First-principles data

Ca3NCl3 (P21/m)
functional: r²SCAN
r2SCAN gap without SOC: 2.98 eV

NaAgF₆ (R3̄)
functional: r²SCAN
band gap pressure coefficient: -44.3 meV/GPa
computed volumetric deformation potential of the energy gap: 0.78 eV
computed direct band gap deformation potential ∂E_g,dir/∂ln V: 0.93 eV
bulk modulus of elasticity: 17.6 GPa

Bi₄GeTe₆S (P3̄m1), p-type transport
functional: HSE06+SOC
900 K Seebeck coefficient when doped to 1e+20 carriers per cubic centimeter: 154 μV/K
900 K Seebeck coefficient when doped to 1e+21 carriers per cubic centimeter: 78 μV/K

Be3Pt on amorphous SiO2
functional: r2SCAN with HSE06 band edges
remark: a learned potential made the glass; doubtful
barrier height Φ_Bp: 5.108 eV